{"formula": "InGaAsSb", "sg": "P-4m2", "xc": "PBEsol+D3", "unit-cell volume (8 atoms) [Å³]": 222.9}